Computed values

At the r²SCAN level, tetragonal K₂PdCl₂F₄ (I4/mmm) shows a me* of 0.74 m_e.
At the r2SCAN+rVV10 level, PdC4N2H6Br2 (P21/c) shows a modulus of rigidity (G) of 3.8 GPa, an elastic modulus (E) of 10.3 GPa, a Poisson's coefficient ν of 0.35, a density of 2.70 g/cc, a bulk modulus of 11.3 GPa and a universal anisotropic index of 4.5.
According to r2SCAN+U, trigonal RbFe(SO₄)₂ (P-3) (at 300 K) has a median vg of heat-carrying phonons along the κ_max direction of 2.0 km/s.
At the r2SCAN+D3(BJ) level, hexagonal titanium(IV) telluride (TiTe₂) (P6₃mc) (+4.5% biaxial strain in the (0001) plane) (remark: without LO-TO splitting) shows a highest optical phonon frequency at Γ of 253 cm⁻¹.
At the r²SCAN level, tetragonal Ti₃ZnIn₂ (P4/mmm) shows an ε″ (interband, 3 eV) of 11 and an ε″ (interband, 5 eV) of 14.
According to r2SCAN+rVV10, monoclinic Pb₂MgBr₆ (C2/m) has a me* of 0.63 m_e.
At the r²SCAN level, the 121Sb Mössbauer spectrum of tetragonal Hf₂Pd₂GaSb (I-42d) shows a Sb isomer shift relative to InSb of 2.38 mm/s, a Sb quadrupole coupling constant of -0.93 mm/s, an antimony electric field gradient (Vzz) of 2.13 ×10²¹ V/m² and a Sb-site field-gradient asymmetry parameter of 0.00.
At the r²SCAN level, monoclinic K₂Tl₂PtO₆ (C2/m) shows a dE_g/dP of 31.1 meV/GPa, a computed dE_g/d ln V of -2.03 eV, a computed direct band gap deformation potential ∂Eg,dir/∂ln V of -2.15 eV and a bulk modulus of 65.4 GPa.
According to r2SCAN+D3(BJ), monoclinic Au₂N₂C₂SO (Pm) (+3% biaxial strain in the (001) plane, other dimensions held) has a frequency of the lowest Γ-point optical mode (negative values denote imaginary frequencies) of 31.12 cm⁻¹.
At the r²SCAN level, Y8NSe3S3 (R-3m) shows an unscreened free-carrier plasma energy ħω_p of 2.41 eV, a minimum unscreened plasma energy over polarizations of 1.64 eV, a first (lowest) plasmon energy of 12.96 eV, a −ε1/ε2 at 633 nm of 0.55, a solar absorptance at zero transmittance of 45 % and a visible light transmittance of a 10 nm film of 48 %.
At the r²SCAN level, Ni3Pd2Pt3 (C2/m) shows a shortest Ni–Pt distance of 2.65 Å and a nearest-neighbour spacing d(Pd–Pd) of 2.67 Å.
According to r²SCAN, tetragonal SrMg₂Au₂ (P4/mmm) has a DOS(EF) of 0.52 per eV per atom.
According to r2SCAN+rVV10, monoclinic Cs₃GdO₃ (C2/m) has a Weiss temperature θW of -4.7 K.
At the r²SCAN level, the (110) facet of cubic Y₆Al₂N (Fm-3m) (remark: perhaps lowered by a distortion) shows a surface energy σ of 1.2 J/m².
According to r2SCAN+rVV10, YAg3Cl6 (R-3) has a shortest Ag–Cl distance of 2.63 Å and a shortest Y–Cl distance of 2.64 Å.
At the r²SCAN level, tetragonal La₂GaSn₈ (P4/mmm) shows a total DOS at the Fermi energy calculated with SOC of 0.51 per eV per atom.